r2SCAN+U run on AcGaO3 (R-3c) finished: conventional cell volume (hexagonal axes, 30 atoms) = 369.6 Å³
DFT-HSE06 run on Al2InGa3As2Sb4 (C2) finished: conventional cell volume (Z = 2) = 537.2 Å³
DFT-r2SCAN run on Cd2In2O5 (R3m) finished: conventional cell volume (hexagonal axes) = 396.4 Å³, number of atoms in the cell = 27
DFT-PBEsol run on O8Sn3Ti (R-3) finished: conventional cell volume (hexagonal axes) = 386.6 Å³, number of atoms in the cell = 36, volume per atom = 10.74 Å³
r2SCAN+U run on MnSn(BO3)2 (R-3) finished: conventional cell volume (hexagonal axes, Z = 3) = 303.9 Å³, volume per atom = 10.13 Å³
r2SCAN+U run on CuLaO3 (R-3c) finished: conventional cell volume (hexagonal axes) = 345.9 Å³, number of atoms in the cell = 30, volume per atom = 11.53 Å³
DFT-PBEsol run on Ti4Al2CN (P-3m1) finished: conventional cell volume (8 atoms) = 106.0 Å³
r2SCAN0 run on HfO4Zn2 (C2/m) finished: conventional cell volume (Z = 2) = 176.8 Å³
DFT-r2SCAN run on Ag3FrRb2Sb2 (R-3m) finished: conventional cell volume (hexagonal axes) = 847.5 Å³, number of atoms in the cell = 24
EAM (force field) run on TiTaW2 (Pmmm) finished: conventional cell volume = 66.90 Å³, number of formula units Z = 1
SOGGA run on Nb3W (Fm-3m) finished: conventional cell volume = 268.8 Å³, number of formula units Z = 4
PET-MAD-S 1.6 (machine-learned potential) run on LiScY6 (P-6m2) finished: conventional cell volume = 244.2 Å³, number of formula units Z = 1, volume per atom = 30.52 Å³
DFT-r2SCAN run on IrLa2PtZn4 (Amm2) finished: conventional cell volume (16 atoms) = 320.2 Å³
DFT-r2SCAN run on F2STh (Pmmn) finished: conventional cell volume (Z = 2) = 130.1 Å³
r2SCAN+rVV10 run on PRbSe2Ta2 (P6_3/mmc) finished: conventional cell volume (Z = 2) = 245.3 Å³
optB88-vdW run on ClK2ORb (P4/mbm) finished: conventional cell volume (Z = 2) = 275.6 Å³
r2SCAN+U run on vanadium(III) oxyfluoride (VOF) (P2_12_12_1) finished: conventional cell volume (Z = 4) = 120.4 Å³, volume per atom = 10.03 Å³
DFT-r2SCAN run on Al18Mn8MoNi9 (C2/m) finished: conventional cell volume (72 atoms) = 923.8 Å³
DFT-PBEsol run on BaHfO6SrZr (Pmmm) finished: conventional cell volume = 142.3 Å³, number of formula units Z = 1, volume per atom = 14.23 Å³
r2SCAN+SOC run on AlAsIn4Sb4 (Imm2) finished: conventional cell volume = 649.5 Å³, number of formula units Z = 2
DFT-PBEsol run on Mo3NiV4 (P4/mmm) finished: conventional cell volume = 108.2 Å³, number of formula units Z = 1
DFT-r2SCAN run on YNi4In6 (I-42m) finished: conventional cell volume (Z = 2) = 418.2 Å³
RPBE run on hP12-tungsten diboride finished: conventional cell volume = 112.3 Å³, number of atoms in the cell = 12, volume per atom = 9.360 Å³
DFT-r2SCAN run on BaCuSr2 (Pnna) finished: conventional cell volume (Z = 4) = 765.0 Å³
DFT-r2SCAN run on Li2CdSiS4 (Pmn21) finished: conventional cell volume = 330.6 Å³, number of formula units Z = 2
SevenNet-0 (machine-learned potential) run on HfMo4Zr (F-43m) finished: conventional cell volume = 439.8 Å³, number of formula units Z = 4
DFT-HSE06 run on C3Ti2W2 (R-3m) finished: conventional cell volume (hexagonal axes) = 237.5 Å³, number of formula units Z = 3
DFT-PBEsol run on Zr8Au4Zn3Hg (Immm) finished: conventional cell volume = 597.3 Å³, number of atoms in the cell = 32
DFT-PBEsol run on BiHfV (I4/mmm) finished: conventional cell volume = 249.7 Å³, number of atoms in the cell = 12
DFT-r2SCAN run on AlN2Sc (P4/mmm) finished: conventional cell volume = 40.22 Å³, number of formula units Z = 1
DFT-HSE06 run on trilead tetraoxide (Pb3O4) (Pbam) finished: conventional cell volume (14 atoms) = 244.3 Å³
r2SCAN+U run on Cs2O4PuSr (P2/m) finished: conventional cell volume = 160.4 Å³, number of formula units Z = 1